Computed values

| Formula | Symmetry | System | Functional | Uniaxial stress, positive in tension [GPa] |
|---|---|---|---|---|
| Bi-IV | Cmce | +4.5% uniaxial strain along [001], other dimensions held | DFT (PBEsol) | 3.225 |